Calculated properties

Q: What does r2SCAN shifted to the HSE06 gap with spin–orbit coupling give for CaBi4Si3O13 (P63)?
A: The photon energy at which the direct absorption coefficient reaches 1 μm⁻¹ is 4.14 eV, the calculated optical absorption onset relative to E_g is 0.13 eV, the photon energy at which the direct absorption coefficient reaches 10 μm⁻¹ is 4.40 eV, the direct contribution to the absorption coefficient at 589 nm is 0.00 per μm and the ideal solar cell efficiency η (thickness L = 0.5 μm, direct absorption) is 0.0 %.

Q: What does HISS+SOC give for monoclinic Ba₃MoO₆ (No. 12) (+0.75% biaxial strain parallel to (001))?
A: The V/N is 16.7 Å³ per atom.

Task: estimate the MACE-MPA-0 (machine-learned potential) result for orthorhombic PbZnSn₂Se₄ (No. 47) (remark: without LO-TO splitting).
Answer: highest-frequency Γ mode without LO–TO splitting 152 cm^-1

Experiment gives InN (P63mc) a bulk modulus of 126 GPa (wurtzite).
Q: What does PET-OMat, Reuss's bound at 300 K, on a structure that the potential relaxed and DFT didn't give for wurtzite InN?
A: The B_0 is 115 GPa.

Q: What does r²SCAN give for cubic CoNiCuGa (No. 216)?
A: The unscreened Drude plasma energy is 5.07 eV, the lowest volume plasmon energy E_p is 14.92 eV, the LSPR quality factor −ε′/ε″ (λ = 633 nm) is 0.72, the absorptance averaged over the solar spectrum in the opaque limit is 35 %, the daylight transmittance of a 10 nm film is 33 % and the absorptive part ε_2 of the interband dielectric function averaged from 800 to 2500 nm is 42.

Q: What does HSE give for tetragonal Y₂CuZnAs₂O₂ (No. 115) (+2.4% biaxial strain parallel to (110), zero out-of-plane strain)?
A: The lowest zone-center optical phonon frequency (negative if imaginary) is 36.93 cm^-1.

Q: What does rVV10 give for substitutional Br on the Te site (site 1 of 3) in a sheet of Pt₄S₂Se₃Te₃ (on 1 of 6 sublattice sites)?
A: The substitution energy E_sub is -0.16 eV.

Q: What does r2SCAN+rVV10 give for rhombohedral SrCaTe₂ (No. 166) (T = 600 K)?
A: The phononic part of the thermal conductivity is 3.1 W/(m·K), the lattice thermal conductivity κ_l in the absence of isotopic disorder is 3.2 W/(m·K), the lattice thermal conductivity κ_L for 100 nm grains is 2.5 W/(m·K), the lattice contribution to the thermal diffusivity is 2.6 mm²/s, the C_V is 1.19 MJ/(m³ K) and the heat-capacity-weighted anharmonic phonon linewidth as a percentage of frequency is 3.0.

Q: What does HSE06 with spin–orbit coupling give for conduction-band electrons in monoclinic Sb₂OSeS (No. 12)?
A: The peak thermoelectric power factor per relaxation time at 300 K is 10 ×10¹⁰ W/(m K² s), the peak thermoelectric power factor per relaxation time at 600 K is 23 ×10¹⁰ W/(m K² s) and the peak thermoelectric power factor per relaxation time at 900 K is 35 ×10¹⁰ W/(m K² s).

Q: What does r²SCAN give for Sc2Ni4Al3 (Cmce)?
A: The imaginary part of the interband dielectric function at 3 eV is 11 and the imaginary part of the interband dielectric function at 5 eV is 6.7.

Q: What does r2SCAN with HSE06 band edges give for NbSi2 on BeTe(001) (remark: this method failed a lab check: a barrier's change between two contacts on one III–V crystal; this method failed a lab check: a barrier's change between two nitrides or other such compounds on Si or Ge)?
A: The Schottky barrier to the conduction band is 1.96 eV and the Schottky barrier to the valence band is 0.45 eV.

Task: estimate the r²SCAN result for monoclinic K₃Bi₂(AsO₄)₃ (No. 15).
Answer: electron m* at 8° relative to the c axis 0.94 m0, b-axis electron effective mass 0.98 m0 and m_e* at 8° from the (100) plane normal 4.3 m0

Q: What does HSE06 with spin–orbit coupling give for conduction-band electrons in orthorhombic MgCd₂Se₃ (No. 44)?
A: The peak thermoelectric power factor per relaxation time at 300 K is 1.6 ×10¹⁰ W/(m K² s), the peak thermoelectric power factor per relaxation time at 600 K is 4.3 ×10¹⁰ W/(m K² s) and the peak thermoelectric power factor per relaxation time at 900 K is 7.8 ×10¹⁰ W/(m K² s).

Q: What does r²SCAN give for MgAu5Ge (P4/mmm)?
A: The PDOS(E_F) of gold 5d orbitals per eV per atom of Au is 0.097, the PDOS(E_F) of germanium 4s orbitals per eV per atom of Ge is 0.12 and the PDOS(E_F) of germanium 4p orbitals per eV per atom of Ge is 0.45.

Q: What does r2SCAN+rVV10 give for monoclinic Mg₂Sn₂As₃P (No. 5) (T = 600 K)?
A: The ω at 50% κ_ph accumulation (100 nm grains) is 48 cm^-1 and the ω at 90% κ_ph accumulation (100 nm grains) is 120 cm^-1.

As measured, ZrN (NaCl type, Fm-3m) has a cohesive energy of 7.48 eV per atom. As measured, ZrN (cubic, Fm-3m) has a density of 7.3 g/cm³ (293 K).
Q: What does r²SCAN give for hexagonal ZrN (No. 194)?
A: The density is 7.23 g/cm^3, the cohesive energy per atom is 7.19 eV per atom and the density of states at the Fermi level is 0.10 per eV per atom.

Q: What does r2SCAN with HSE06 band edges give for a N-on-Sn antisite in tetragonal MgSnN₂ (No. 122)?
A: The 300 K emission peak width (FWHM) for capture of a VBM hole by the 0 charge state is 0.43 eV.

Q: What does r²SCAN give for orthorhombic SrCa₂Cu (No. 63)?
A: The density is 2.71 g/cm^3.

Task: estimate the r²SCAN result for Ru3AlB2 (Pmm2).
Answer: E_form -0.44 eV per atom

Task: estimate the r²SCAN result for tetragonal Y₂TaRu₅B₂ (No. 127).
Answer: N(E_F) with SOC 0.57 per eV per atom and atomization energy per atom with SOC 6.40 eV per atom

Task: estimate the r²SCAN result for Rb2VCl3F (Immm) (remark: not the ground state).
Answer: V/N 25.2 Å³ per atom

Q: What does DD-RSH-CAM give for substitutional Be on the Al site in rhombohedral Al₂(CN₂)₃ (No. 167) (remark: further charges may be stable)?
A: The trap level E_t − E_v (0/-1) is 1.65 eV and the trap depth E_c − E_t (0/-1) is 3.90 eV.

Q: What does r2SCAN+rVV10 give for monoclinic SrY₅Te₆ (No. 12)?
A: The imaginary part of the interband dielectric function at 0.5 eV is 54, the imaginary part of the interband dielectric function at 0.75 eV is 11, the imaginary part of the interband dielectric function at 1 eV is 4.1, the imaginary part of the interband dielectric function at 1.25 eV is 2.6, the imaginary part of the interband dielectric function at 1.5 eV is 2.2 and the imaginary part of the interband dielectric function at 2 eV is 2.2.

Task: estimate the r²SCAN result for Ti2IrPdAl2 (P-6m2).
Answer: size of the spin moment per titanium atom with spin-orbit interaction included 0.32 μB

Q: What does r2SCAN0 give for trigonal Ga₆P₃AsSb₂ (No. 156)?
A: The calculated energy band gap is 1.20 eV.

Task: estimate the r2SCAN+U result for Ba2NiPtO6 (P-3m1) (remark: without LO-TO splitting).
Answer: highest-frequency Γ mode without LO–TO splitting 635 cm^-1

Task: estimate the r2SCAN+rVV10 result for BaO(100) (Fm3̄m) on top of SnO₂(100) (P4₂/mnm), fit 2.
Answer: interfacial work of separation 0.599 J m⁻², d_min (film–substrate) 2.84 Å and interfacial dipole energy -2.37 eV

Q: What does r²SCAN give for tetragonal La₂Pd₄AuSb₃ (No. 115)?
A: The real part of the relative permittivity at 633 nm is 3.3 and the imaginary part of the dielectric constant at a wavelength of 633 nm is 15.

Q: What does HSE give for TaMo3Ir2Co2 (Fmm2)?
A: The E_form is -0.02 eV per atom.

Q: What does HSE give for rhombohedral Rb₃BiPu₃S₈ (No. 166)?
A: The calculated bandgap E_g for a single spin orientation is 3.39 eV.

Task: estimate the r2SCAN+U result for monoclinic La₂NiMnO₆.
Answer: NN Mn–O separation 1.91 Å, NN Ni–O separation 2.03 Å and NN La–O separation 2.42 Å

Task: estimate the r2SCAN+U shifted to the HSE06 gap result for triclinic Ni₆OF₁₁ (No. 1).
Answer: photon energy at which the direct absorption coefficient reaches 1 μm⁻¹ 3.43 eV, calculated optical absorption onset relative to E_g 0.45 eV, photon energy at which the direct absorption coefficient reaches 10 μm⁻¹ 3.58 eV, direct contribution to the absorption coefficient at 589 nm 0.00 per μm and ideal solar cell efficiency η (thickness L = 0.5 μm, direct absorption) 1.7 %